Calculated properties

DFT (LDA) predicts that ZnRhF6 (#147) (remark: doubtful: it includes the strain energy of another functional's geometry) has an energy relative to the R-3 order of 119.3 meV/atom.